tolovkite (IrSbS), (110) face | r2SCAN+rVV10 | surface energy per unit area 1.9 J/m^2
WFe2Ni [I-4m2], (100) surface, 5.4 Å film | optB86b-vdW (remark: doubtful: it includes the strain energy of another functional's geometry) | surface energy per unit area 3.4 J/m^2
AlNdCaO$_4$ [Cmcm], (001) face | r2SCAN+rVV10 | surface energy per unit area 1.7 J/m^2
diplatinum silicide [P-62m], (11-21) face | r2SCAN meta-GGA | surface energy per unit area 1.4 J/m^2
W$_2$Ta$_2$O$_{11}$ [R-3m], (0001) face, outermost layer O, subsurface W | r2SCAN+rVV10 | surface energy per unit area 0.3 J/m^2
Cs5HBr4 [I4/mmm], (110) surface, 10.7 Å film | DFT (PBEsol) | surface energy per unit area 0.1 J/m^2
Ti$_4$CaSr$_3$O$_{12}$ [C2], (20-3) face | r2SCAN meta-GGA | surface energy per unit area 1.1 J/m^2
Zn$_3$GeF$_8$ [Cm], (010) face, outermost layer Zn$_3$GeF$_8$, subsurface Zn$_3$GeF$_8$ | r2SCAN meta-GGA | surface energy per unit area 0.2 J/m^2
EuPdH3 [Pm-3m], (111) surface, ending in half a plane of Pd over EuH3 | r2SCAN meta-GGA | surface energy per unit area 1.0 J/m^2
(C$_2$H$_6$)(CH$_4$)(HCl)$_2$(PBrF$_2$) [P-1], (301) face | r2SCAN+rVV10 (remark: perhaps lowered by a distortion) | surface energy per unit area 0.1 J/m^2
chalcopyrite BeGeP$_2$, (211) face | r2SCAN+rVV10 | surface energy per unit area 1.4 J/m^2
Pt$_4$Ni$_3$Ta [I4/mmm], (101) face, outermost layer a half layer of Ni, subsurface Pt, Ni, Pt and Ta | r2SCAN meta-GGA | surface energy per unit area 2.5 J/m^2
wurtzite-stannite MgCu$_2$SiSe$_4$, (010) face | r2SCAN+rVV10 | surface energy per unit area 0.3 J/m^2
AlWGe [Fdd2], (010) face | r2SCAN meta-GGA | surface energy per unit area 1.9 J/m^2
CsCl-type CsI [Pm-3m], (100) surface, ending in half a plane of Cs over I | r2SCAN+rVV10 | surface energy per unit area 0.3 J/m^2
V$_5$Ge [Cmmm], (100) face, t$_{film}$ = 4.1 Å | SG4 (remark: doubtful: it includes the strain energy of another functional's geometry) | surface energy per unit area 2.5 J/m^2